First-principles data

According to r2SCAN+U, monoclinic RbCoCrF6 (C2/m) has a magnetic moment of 0.0 μB/atom.

According to r2SCAN, monoclinic Pd8AuAl2 (C2/m) has a states at the Fermi level of 0.42 per eV per atom.

At the r2SCAN with HSE06 band edges level, an O vacancy in monoclinic Y2SiO5 (yttrium orthosilicate) (P2_1/c) (4e site at (0.29, 0.07, 0.34), most favorable growth conditions for the defect) shows a formation energy with Fermi level in mid gap of 0.62 eV.

According to r2SCAN+U, NiP2O6 (C2/c) has an energy above hull of 0.0 meV/atom and a density of 3.46 g/cm³.

At the r2SCAN with HSE06 band edges level, cadmium telluride (110) contacted by ErZn12 (remark: this method failed its lab check; 4f levels left out) shows an electron barrier of 0.42 eV and a hole barrier of 0.83 eV.

According to r2SCAN, monoclinic V2RuPd6 (C2/m) has a states at the Fermi level of 0.90 per eV per atom.

According to r2SCAN+rVV10, orthorhombic BaAg2Cl6 (Immm) has a permittivity at 633 nm (ε1) of 1.7 and a permittivity at 633 nm (ε2) of 1.4.

At the PET-OMat-S (machine-learned potential) level, hexagonal Ni2Ge (dinickel germanide) (P6_3/mmc) (+1% biaxial strain parallel to (11-20)) (remark: without LO-TO splitting) shows a highest zone-center phonon of 294 cm-1.